Calculated properties

C5 N1 Nb8 [Cmmm, orthorhombic] by PET-OMAD-S (machine-learned potential) => unit cell volume 342.4 Å³, number of formula units Z 2
Ca3 N3 Ti1 [Cmcm, orthorhombic] by SevenNet-l3i5 (machine-learned potential) => unit cell volume (Z = 4) 466.0 Å³